Calculated properties

We ran PBE on the Ag film deposited at 100 ML/s on the Pd(100) substrate held at 425 K and found that its descent barrier is 0.468 eV. When MgNiN (P-6m2) is calculated with PBEsol, the net moment is 0.00 μB/atom.